{"compound": "a-Ti₀.₆Hf₀.₄O₁.₇₁N₀.₁₉/Si", "method": "r²SCAN", "remark": "a learned potential made the glass; this method failed its lab check", "insulator density [g/cm³]": 5.921, "insulator's optical permittivity": 4.942}
{"compound": "Si2H2Cl4", "space_group": "P21/c", "system": "on the lattice of Ge2H2Cl4", "method": "rVV10", "remark": "doubtful", "hole mass (harmonic mean over directions) [m_e]": 3.748}
{"compound": "VMoSi", "system": "(10-10) film, about 12 Å thick (on the ordered crystal's own axes), with Hf for the outermost V", "method": "PBEsol", "density of states within about 0.2 eV of the Fermi level [states/eV per atom]": 0.627}
{"compound": "CdZn₄O₅", "space_group": "I4̄m2, no. 119", "system": "conduction-band electrons", "method": "r²SCAN + SOC", "remark": "The undoped crystal's own electrons and holes change the coefficient by 10 μV/K or more up to 10¹⁸ per cm³ at 900 K, and the second set's often at heavier doping and lower temperature too. Those values hang on the gap, and on giving electrons and holes the same relaxation time. r2SCAN usually makes a gap too narrow. HSE06 gives these bands a gap of 1.88 eV", "highest power factor over relaxation time (300 K) [×10¹⁰ W/(m K² s)]": 1.5, "highest power factor over relaxation time (600 K) [×10¹⁰ W/(m K² s)]": 4.1, "highest power factor over relaxation time (900 K) [×10¹⁰ W/(m K² s)]": 7.5}